triclinic Hg2P2Se6 in P-1 was studied in r2SCAN+rVV10, where its total magnetic moment equals 0.00 μB/formula unit. CuZn2(PO4)2 in I4cm was studied in r2SCAN, where its total magnetic moment equals 0.00 μB per formula unit. Within PBE, FeRu3Zn2Pb2 in I4mm (remark: another spin order may be lower) is found to have a magnetic moment per formula unit of 2.95 μB. Within HSE06, orthorhombic NiPd4In in Cmmm (remark: another spin order may be lower) is found to have a total magnetic moment of 1.01 μB per formula unit. Li3N in P6/mmm was studied in PBE, where its total magnetic moment equals 0.00 μB per formula unit. Within PBEsol, orthorhombic Hg3Pd2Ir3Te6 in Cmcm is found to have a magnetic moment per formula unit of 0.00 μB. Within r2SCAN+U, monoclinic MnHPO3 in P2_1/c is found to have a net moment per formula unit of 0.00 μB. LaCoGe in P4/nmm was studied in r2SCAN, where its total spin moment equals 0.00 μB per formula unit. Within PBE+D3, hexagonal Mn3Ge in P6_3/mmc (remark: in its own antiferromagnetic order) is found to have a total magnetic moment of 0.00 μB/formula unit. Within PBEsol, hexagonal Na3Si5B3O16 in P6_3 is found to have a net magnetisation of 0.00 μB per formula unit. NaMo4O12 in I-42m was studied in r2SCAN+U, where its net magnetic moment equals 0.00 μB per formula unit. rhombohedral YRe2 in R-3m was studied in r2SCAN, where its magnetic moment per formula unit equals 0.00 μB. Within PBEsol, L10 FePd in P4/mmm is found to have a M_tot per f.u. of 3.26 μB. La3Hf4N3 in P3 was studied in r2SCAN, where its M_tot per f.u. equals 0.00 μB. Ba2HoSbO6 in Fm-3m was studied in rVV10+U (remark: not the ground state), where its net magnetic moment equals 4.0 μB/formula unit. hexagonal ZrCo5 in P6/mmm was studied in PBEsol, where its magnetic moment per formula unit equals 6.27 μB.